- Nb5Fe [P4/mmm], +1.6% biaxial strain in the (001) plane, other dimensions held: PBEsol lowest optical-branch frequency at the BZ center (negative for an imaginary mode) 59.85 cm-1
- MgZnO2 [P3m1], electrons: r2SCAN with spin–orbit coupling absolute Seebeck coefficient S(T = 900 K) at doping level N = 1e+18 cm⁻³ -478 uV/K, absolute Seebeck coefficient S(T = 900 K) at doping level N = 1e+19 cm⁻³ -284 uV/K, absolute Seebeck coefficient S(T = 900 K) at doping level N = 1e+20 cm⁻³ -116 uV/K
- non-crystalline (ZnO)₀.₇₈(Ga₂O₃)₀.₂₂: r2SCAN+rVV10 (remark: a learned potential made the glass; this method failed its lab check; its conductivities tend to be low) κ at 300 K in the Allen-Feldman model 0.808 W m⁻¹ K⁻¹, thermal diffusivity at 300 K 0.301 mm²/s
- Sr2MgGe2O7 [P-421m], electrons: r2SCAN with spin–orbit coupling maximum S²σ/τ at 300 K 2.7 ×10¹⁰ W/(m K² s), maximum S²σ/τ at 600 K 7.4 ×10¹⁰ W/(m K² s), maximum S²σ/τ at 900 K 14 ×10¹⁰ W/(m K² s)